DFT results

According to r2SCAN+U, Fe3PdF12 [C2/c] has a density of 4.13 g/cm³. Experimentally, unstrained KTaO3 (cubic perovskite, Pm-3m) has a density of 7.012 g/cm³. At the r2SCAN level, KTaO3 [Pm-3m] (-4.5% uniaxial strain along [001]) shows a density of 7.197 g/cm³, a mean nearest-neighbor separation of 2.123 Å, a d_min(O–first shell) of 1.908 Å, a maximum first-shell bond length around oxygen of 2.013 Å and an average transverse strain of 0.746 %.